First-principles data

According to MACE-MPA-0 (machine-learned potential), Ba2TiNbO6 (P4/mmm) has a volume of the conventional unit cell (10 atoms) of 137.9 Å³.
At the r2SCAN+rVV10 level, Ti₆CuGa₂ (P6̄2m, No. 189) shows a volume of the conventional unit cell (9 atoms) of 143.4 Å³.